- MnGeF6 (space group Fm-3m, #225): r2SCAN + spin-orbit coupling magnetic anisotropy constant -0.053 MJ/m³, magnetic anisotropy energy -0.040 meV per magnetic atom
- BiCrO3 (space group C2/c, #15): r2SCAN + spin-orbit coupling magnetic anisotropy constant 0.36 MJ/m³, magnetic anisotropy energy 0.13 meV per magnetic atom
- VFe2Pd8 (space group C2/m, #12): r2SCAN + spin-orbit coupling magnetic anisotropy constant 0.19 MJ/m³, magnetic anisotropy energy 0.063 meV per magnetic atom, magnetic anisotropy field 1.1 T, magnetic hardness parameter 1.14, bound on the energy product 36 kJ/m³, spin magnetisation 0.43 T
- Ni15PtAl4 (space group P4/mmm, #123): r2SCAN + spin-orbit coupling magnetic anisotropy constant -3.06 MJ/m³, magnetic anisotropy energy -0.27 meV per magnetic atom, spin magnetisation 0.33 T
- MnPt4Zn3 (space group I4/mmm, #139): r2SCAN + spin-orbit coupling magnetic anisotropy constant 2.07 MJ/m³, magnetic anisotropy energy 1.5 meV per magnetic atom
- BaFe4O7 (space group P63/m, #176): r2SCAN + spin-orbit coupling magnetic anisotropy constant 0.17 MJ/m³, magnetic anisotropy energy 0.043 meV per magnetic atom
- Hf6MnSe2 (space group P-62m): r2SCAN + spin-orbit coupling magnetic anisotropy constant -1.94 MJ/m³, magnetic anisotropy energy -2.1 meV per magnetic atom, spin magnetisation 0.13 T
- Ta3FeN (space group Cmcm, #63): r2SCAN + spin-orbit coupling magnetic anisotropy constant 1.19 MJ/m³, magnetic anisotropy energy 0.51 meV per magnetic atom
- Ti2Fe3Ge2 (space group R3m, #160): r2SCAN + spin-orbit coupling magnetic anisotropy constant -0.57 MJ/m³, magnetic anisotropy energy -0.17 meV per magnetic atom, spin magnetisation 0.24 T
- Hf3FeRu4 (space group P4/mmm, #123): r2SCAN + spin-orbit coupling magnetic anisotropy constant -0.65 MJ/m³, magnetic anisotropy energy -0.52 meV per magnetic atom, spin magnetisation 0.41 T
- Bi4VTe7 (space group P-3m1): r2SCAN + spin-orbit coupling magnetic anisotropy constant -0.075 MJ/m³, spin magnetisation 0.09 T
- Mn3Pd3Au2 (space group Pmmm, #47): r2SCAN + spin-orbit coupling magnetic anisotropy constant 0.40 MJ/m³, magnetic anisotropy energy 0.10 meV per magnetic atom, magnetic anisotropy field 2.1 T, magnetic hardness parameter 1.52, bound on the energy product 43 kJ/m³, spin magnetisation 0.46 T
- CeMn(AsO4)2 (space group I-4m2, #119): r2SCAN + spin-orbit coupling magnetic anisotropy constant 0.057 MJ/m³, magnetic anisotropy energy 0.055 meV per magnetic atom
- Ba2PdCrO6 (space group P-3m1): r2SCAN + spin-orbit coupling magnetic anisotropy constant -0.36 MJ/m³, magnetic anisotropy energy -0.32 meV per magnetic atom, spin magnetisation 0.16 T
- Fe3Ir (space group P2/m): r2SCAN + spin-orbit coupling magnetic anisotropy constant 2.05 MJ/m³, magnetic anisotropy energy 0.22 meV per magnetic atom, magnetic anisotropy field 2.4 T, magnetic hardness parameter 0.74, bound on the energy product 941 kJ/m³, spin magnetisation 2.17 T
- Sc3FeAl3Ge2 (space group P-62m): r2SCAN + spin-orbit coupling magnetic anisotropy constant 0.054 MJ/m³, magnetic anisotropy energy 0.051 meV per magnetic atom